Computed values

Calculations on free holes in monoclinic F2 Na1 Nb1 O2 (P21/c, no. 14) with r2SCAN + spin-orbit coupling (remark: The holes are so heavy that they may hop rather than move in bands, which the calculation assumes) yield a S (300 K, doping 1e+18 cm⁻³) of 791 μV/K, a S (300 K, doping 1e+19 cm⁻³) of 592 μV/K, a S (300 K, doping 1e+20 cm⁻³) of 394 μV/K and a S (300 K, doping 1e+21 cm⁻³) of 194 μV/K.
Calculations on free holes in hexagonal Na3P with HSE06 + spin-orbit coupling yield a S (300 K, doping 1e+18 cm⁻³) of 674 μV/K, a S (300 K, doping 1e+19 cm⁻³) of 476 μV/K, a S (300 K, doping 1e+20 cm⁻³) of 283 μV/K and a S (300 K, doping 1e+21 cm⁻³) of 110 μV/K.
With r2SCAN + spin-orbit coupling, we obtain for electrons as charge carriers in tetragonal B2 Ir5 Mg2 Ti1 (P4/mbm, no. 127) (remark: The undoped crystal's own electrons and holes change the coefficient by 10 μV/K or more up to 10²¹ per cm³ at 300 K, up to 10²¹ at 600 K and up to 10²¹ at 900 K, and the second set's often at heavier doping and lower temperature too. Those values, of which some even have their sign reversed, hang on the overlap, and on giving electrons and holes the same relaxation time. r2SCAN can close a real gap) a S (300 K, doping 1e+18 cm⁻³) of 6 μV/K, a S (300 K, doping 1e+19 cm⁻³) of 6 μV/K, a S (300 K, doping 1e+20 cm⁻³) of 6 μV/K and a S (300 K, doping 1e+21 cm⁻³) of 5 μV/K.
Calculations on holes in SrGe(PO4)2 (C2/m) with HSE06 + spin-orbit coupling yield a S (300 K, doping 1e+18 cm⁻³) of 657 μV/K, a S (300 K, doping 1e+19 cm⁻³) of 460 μV/K, a S (300 K, doping 1e+20 cm⁻³) of 268 μV/K and a S (300 K, doping 1e+21 cm⁻³) of 100 μV/K.
With HSE06 + spin-orbit coupling, we obtain for free holes in spinel CdAl2S4 a S (300 K, doping 1e+18 cm⁻³) of 692 μV/K, a S (300 K, doping 1e+19 cm⁻³) of 493 μV/K, a S (300 K, doping 1e+20 cm⁻³) of 296 μV/K and a S (300 K, doping 1e+21 cm⁻³) of 110 μV/K.
Calculations on electrons as charge carriers in rhombohedral Cd1 Se2 Zn1 (R3m, no. 160) with r2SCAN + spin-orbit coupling yield a S (300 K, doping 1e+18 cm⁻³) of -218 μV/K and a S (300 K, doping 1e+19 cm⁻³) of -74 μV/K.
With r2SCAN + spin-orbit coupling, we obtain for electrons in LaTaS4 (I41/amd) a S (300 K, doping 1e+18 cm⁻³) of -460 μV/K, a S (300 K, doping 1e+19 cm⁻³) of -266 μV/K, a S (300 K, doping 1e+20 cm⁻³) of -102 μV/K and a S (300 K, doping 1e+21 cm⁻³) of -23 μV/K.
Calculations on electrons in Mg2OSe (Pmmn) with HSE06 + spin-orbit coupling yield a S (300 K, doping 1e+18 cm⁻³) of -310 μV/K, a S (300 K, doping 1e+19 cm⁻³) of -135 μV/K and a S (300 K, doping 1e+20 cm⁻³) of -63 μV/K.
With HSE06 + spin-orbit coupling, we obtain for electrons as charge carriers in Li3OBr antiperovskite a S (300 K, doping 1e+18 cm⁻³) of -494 μV/K, a S (300 K, doping 1e+19 cm⁻³) of -299 μV/K, a S (300 K, doping 1e+20 cm⁻³) of -125 μV/K and a S (300 K, doping 1e+21 cm⁻³) of -37 μV/K.
Calculations on free holes in monoclinic Ca1 O8 Sn1 V2 (C2/m, no. 12) with r2SCAN + spin-orbit coupling yield a S (300 K, doping 1e+18 cm⁻³) of 616 μV/K, a S (300 K, doping 1e+19 cm⁻³) of 418 μV/K, a S (300 K, doping 1e+20 cm⁻³) of 228 μV/K and a S (300 K, doping 1e+21 cm⁻³) of 85 μV/K.
Calculations on electrons as charge carriers in monoclinic O1 Sb2 Te2 (C2/m, no. 12) with HSE06 + spin-orbit coupling yield a S (300 K, doping 1e+18 cm⁻³) of -506 μV/K, a S (300 K, doping 1e+19 cm⁻³) of -311 μV/K, a S (300 K, doping 1e+20 cm⁻³) of -126 μV/K and a S (300 K, doping 1e+21 cm⁻³) of -11 μV/K.
With HSE06 + spin-orbit coupling, we obtain for electrons as charge carriers in alpha-Zr(SO4)2 a S (300 K, doping 1e+18 cm⁻³) of -671 μV/K, a S (300 K, doping 1e+19 cm⁻³) of -472 μV/K, a S (300 K, doping 1e+20 cm⁻³) of -275 μV/K and a S (300 K, doping 1e+21 cm⁻³) of -88 μV/K.